First-principles data

r2SCAN+rVV10 run on melt-quenched amorphous Hf–La–Al–O (26.4 at.% Hf, 4.9 at.% La, 3.5 at.% Al and 65.3 at.% O) (remark: a learned potential made the glass; this method failed its lab check; its conductivities tend to be low) finished: Allen-Feldman thermal conductivity at 600 K = 0.947 W/(m K)
r²SCAN run on LaPdCuSi2 (I-4m2) finished: N_5d(EF) of La in states/(eV·La atom) = 0.51, N_4f(EF) of La in states/(eV·La atom) = 0.077, N_4d(EF) of Pd in states/(eV·Pd atom) = 0.22, N_3d(EF) of Cu in states/(eV·Cu atom) = 0.12, N_3p(EF) of Si in states/(eV·Si atom) = 0.31
r²SCAN run on calcium peroxide (CaO2) (Immm), 300 K finished: median free path of the heat carriers = 13 nm, median vg of heat-carrying phonons = 4.0 km s⁻¹, median lifetime of the phonons responsible for heat conduction = 2.8 ps
r²SCAN run on La2Ni2In (Pbam) finished: bulk modulus = 65 GPa
r2SCAN+U run on AgFeF5 (C2/c) finished: hole effective mass at 3° from [101] = 1.8 m_0, hole effective mass along b = 2.4 m_0, hole effective mass at 13° from [10−1] = 10 m_0
r2SCAN+rVV10 run on Ba6P2ON (C2/m) finished: mean atomic volume = 29.4 A^3/atom
HSE run on 8H-zinc sulphide, (10-10) in-plane biaxial strain of -1.2% finished: computed minimum direct band gap = 3.342 eV, E_strain = 2.455 meV per atom, half-trace of the in-plane stress tensor (compression negative) = -1.652 GPa [expt.: unstrained ZnS (8H, P63mc): band gap 3.83 eV]
r2SCAN+rVV10 with HSE06 band edges run on Sb2SeS2 (R-3m), Se vacancy (remark: further charges may be stable) finished: trap level Et − Ev (0/+2) = 0.74 eV, trap depth Ec − Et (0/+2) = 0.14 eV
r2SCAN+rVV10 run on amorphous Sb58Se29Te13 (remark: a learned potential made the glass) finished: mass density = 5.721 g/cm^3, modulus of elasticity = 22.888 GPa, CN_avg = 2.767, avg. bond length = 2.794 Å, energy of formation = -0.036 eV atom⁻¹
r²SCAN run on Pd2AsO6 (P42/mnm) finished: imaginary dielectric function ε2 (interband only) at 3 eV = 6.4, imaginary dielectric function ε2 (interband only) at 5 eV = 5.7
r2SCAN shifted to the HSE06 gap run on BiAl(PO4)2 (C2/m) finished: refractive index nb at 589 nm = 1.81, refractive index at 589 nm normal to the bc plane = 1.84, c-axis refractive index at 589 nm = 1.88
rev-vdW-DF2 run on NbVI6 (P-31m), +1.5% uniaxial deformation along [11-20], cell otherwise fixed finished: computed VBM–CBM gap = 0.00 eV
r²SCAN run on Hf6PdSb2 (P-62m) finished: imaginary dielectric function ε2 (interband only) at 3 eV = 14, imaginary dielectric function ε2 (interband only) at 5 eV = 11
r2SCAN+rVV10 run on C14H8Cl2N2O4 (P-1) finished: effective hole mass along a direction 3 degrees from the crystallographic b axis = 2.1 m_0, hole effective mass along a = 7.1 m_0
r²SCAN run on Zr5N6 (C2/m), dilute-limit O incorporation finished: enthalpy of solution of O substituting for N = -3.35 eV, enthalpy of solution of O substituting for N at the solubility limit = 0.86 eV, change in supercell volume on replacing one nitrogen atom with oxygen = -0.4 Å^3
r2SCAN+rVV10 run on Pt2GeO6 (C2/m), at 600 K finished: κph ∥ a = 17 W/(m K), phonon thermal conductivity along b = 45 W/(m K), κL along c = 14 W/(m K)